First-principles data

Crystal, Symmetry, System, Functional, Isomer shift (IS) at the Sb site relative to InSb [mm/s], Nuclear quadrupole coupling constant of antimony [mm/s], Vzz(Sb) [×10²¹ V/m²], (Vxx − Vyy)/Vzz at the Sb site
Cd2 Na3 O6 Sb1, C2/m, 121Sb Mössbauer spectrum, DFT (r2SCAN), 7.36, 0.90, -2.05, 0.49
Ni5 Pd1 Sb1 Te2, I4mm, 121Sb Mössbauer spectrum, DFT (r2SCAN), 3.29, 1.64, -3.75, 0.00
Bi1 O6 Sb1 Sn1, P-31c, 121Sb Mössbauer spectrum, DFT (r2SCAN), 7.87, -1.89, 4.31, 0.00
Sb3 Si3 Zr10, P-62m, 121Sb Mössbauer spectrum, DFT (r2SCAN), 2.17, -4.60, 10.5, 0.97
Al1 O3 Sb1, R-3, 121Sb Mössbauer spectrum, r2SCAN+rVV10, -2.14, 16.53, -37.7, 0.00
Ga1 Pd2 Sb1, P21/c, 121Sb Mössbauer spectrum, DFT (r2SCAN), -0.65, 4.21, -9.59, 0.50
Br3 Ca2 Eu1 Sb1, P4/mmm, 121Sb Mössbauer spectrum, r2SCAN+rVV10, 1.72, 1.64, -3.75, 0.00
IrBiSb, P21/c, 121Sb Mössbauer spectrum, DFT (r2SCAN), 0.13, 8.21, -18.7, 0.31
Cl1 F3 K1 Sb1, Pbca, 121Sb Mössbauer spectrum, DFT (r2SCAN), -5.93, 15.33, -35.0, 0.07
Au1 F12 P2 Sb1, P21/c, 121Sb Mössbauer spectrum, r2SCAN+rVV10, 9.91, -0.58, 1.33, 0.85
SrCa2Sb2, P-3m1, 121Sb Mössbauer spectrum, r2SCAN+rVV10, 1.53, -0.98, 2.25, 0.00
Hg5Sb2Br5, P-1, 121Sb Mössbauer spectrum, r2SCAN+rVV10, -3.76, -17.52, 40.0, 0.03
F5 Sb1 Sn1, Cc, 121Sb Mössbauer spectrum, DFT (r2SCAN), -6.92, 16.89, -38.5, 0.26
Nb4 Sb4 Ta1, I4/m, 121Sb Mössbauer spectrum, DFT (r2SCAN), 0.49, 6.87, -15.7, 0.26
AgSbSe2, C2/c, 121Sb Mössbauer spectrum, r2SCAN+rVV10, -6.11, 4.97, -11.3, 0.48
Ni4 Sb2 Y1, P42/mnm, 121Sb Mössbauer spectrum, DFT (r2SCAN), 2.55, -5.59, 12.7, 0.69